DFT results

formula; space group; method; unit-cell volume (hexagonal axes) [Å³]; number of formula units Z
HgS2Zn; R3m; PET-MAD-S 1.6+D3(BJ) (machine-learned potential); 267.4; 3